Calculations on WTi (space group #59) with r2SCAN yield an E_above_hull of 46 meV per atom, a cohesive energy of 6.33 eV/atom, a density of states at the Fermi level of 1.01 per eV per atom, a Sommerfeld constant without mass enhancement of 4.76 mJ/(mol K²), a calculated density of 11.89 g/cm3 and a ΔE_f with SOC of 0.006 eV/atom.
With r2SCAN, we obtain for AlCo9La2 (space group #65) an E_above_hull of 84 meV per atom, a cohesive energy of 4.53 eV/atom, a density of states at the Fermi level of 0.78 per eV per atom, a Sommerfeld constant without mass enhancement of 22.1 mJ/(mol K²) and a calculated density of 7.66 g/cm3.
Calculations on Co2YGeSi (space group #107) with r2SCAN yield an E_above_hull of 3 meV per atom, a cohesive energy of 5.08 eV/atom, a density of states at the Fermi level of 0.44 per eV per atom, a Sommerfeld constant without mass enhancement of 5.20 mJ/(mol K²) and a calculated density of 6.83 g/cm3.
With r2SCAN, we obtain for D022 niobium trialuminide (NbAl3) (space group #139) an E_above_hull of 0.0 meV per atom, a cohesive energy of 4.78 eV/atom, a density of states at the Fermi level of 0.13 per eV per atom, a Sommerfeld constant without mass enhancement of 1.24 mJ/(mol K²) and a calculated density of 4.58 g/cm3. Experimentally, NbAl3 (DO22, I4/mmm) has a density of 4.5 g/cm³ (approximate).
With r2SCAN, we obtain for SnPtSb (space group #10) an E_above_hull of 22 meV per atom, a cohesive energy of 4.30 eV/atom, a density of states at the Fermi level of 0.46 per eV per atom, a Sommerfeld constant without mass enhancement of 3.24 mJ/(mol K²), a calculated density of 10.17 g/cm3 and a ΔE_f with SOC of -0.453 eV/atom.
Calculations on PrMnGe (space group P4/nmm) with r2SCAN yield an E_above_hull of 0.0 meV per atom, a density of states at the Fermi level of 0.06 per eV per atom, a Sommerfeld constant without mass enhancement of 0.42 mJ/(mol K²), a calculated density of 6.72 g/cm3 and a total mag. moment w/o 4f contribution of 0.00 μB per formula unit.
Calculations on CrAlAsO6 (space group #163) with r2SCAN+U yield an E_above_hull of 98 meV per atom, a density of states at the Fermi level of 0.22 per eV per atom, a Sommerfeld constant without mass enhancement of 4.68 mJ/(mol K²) and a calculated density of 5.06 g/cm3.
With r2SCAN, we obtain for LaCa2SiN (space group #123) an E_above_hull of 0.0 meV per atom, a cohesive energy of 4.48 eV/atom, a density of states at the Fermi level of 0.02 per eV per atom, a Sommerfeld constant without mass enhancement of 0.30 mJ/(mol K²) and a calculated density of 3.77 g/cm3.